At the GGA-PBEsol level, AsRhY (I4_1md) shows a conventional cell volume of 233.3 Å³ and a number of formula units Z of 4.
According to HSEsol, N4TiZn2Zr (P1) has a conventional cell volume (8 atoms) of 89.60 Å³.
According to SevenNet-l3i5 (machine-learned potential), Al2Ga2S5Se (C2) has a conventional cell volume of 374.3 Å³ and a number of formula units Z of 2.
At the r²SCAN level, spinel Cr2CuSe4 shows a conventional cell volume of 1117 Å³ and a number of formula units Z of 8.
According to GGA-PBEsol, AsGa2In2Sb3 (R3m) has a conventional cell volume (hexagonal axes) of 719.2 Å³ and a number of formula units Z of 3.
At the SevenNet-l3i5 (machine-learned potential) level, GaAlO3 (R-3) shows a conventional cell volume (hexagonal axes) of 281.7 Å³, a number of atoms in the cell of 30 and a volume per atom of 9.389 Å³.
At the PET-MAD-S 1.6+D3(BJ) (machine-learned potential) level, AlSb (F-43m) shows a conventional cell volume of 232.9 Å³, a number of atoms in the cell of 8 and a volume per atom of 29.11 Å³.
At the GGA-PBEsol level, CCrNNb (P3m1) shows a conventional cell volume (Z = 1) of 38.14 Å³ and a volume per atom of 9.536 Å³.
According to MACE-MPA-0 (machine-learned potential), brannerite-type O6Ti2U has a conventional cell volume (Z = 2) of 229.6 Å³.
According to r²SCAN, Y4GeBiSe2 (Cmmm) has a conventional cell volume of 421.1 Å³, a number of atoms in the cell of 16 and a volume per atom of 26.32 Å³.
At the GGA-PBE level, Nb4NiSi3 (I4/mcm) shows a conventional cell volume of 485.8 Å³, a number of formula units Z of 4 and a volume per atom of 15.18 Å³.
According to GGA-PBEsol, Al2Ga (P-3m1) has a conventional cell volume (6 atoms) of 100.5 Å³ and a volume per atom of 16.74 Å³.